Simulation summary

Formula & Space group & Method & Result \\
\hline
InZnCa4 & P4/mmm & PET-MAD-S 1.6 (machine-learned potential) & lowest Γ-point phonon frequency excluding acoustic modes (imaginary reported as negative) 48.06 cm^-1 \\
Rh2MgSb & I4/mmm & r²SCAN & volume-specific absorption cross-section σ_abs/V of a small sphere in H₂O (400–700 nm) 16 μm²/μm³; volume-specific absorption cross-section σ_abs/V of a small sphere in H₂O (700–1350 nm) 6.5 μm²/μm³ \\